We ran HSE06 hybrid DFT on an As–O defect pair (As$_{Si}$–O$_{i}$) in alpha-quartz silicon dioxide (space group No. 154) (remark: shallow levels aren't counted) and found that its highest stable charge is 1 e.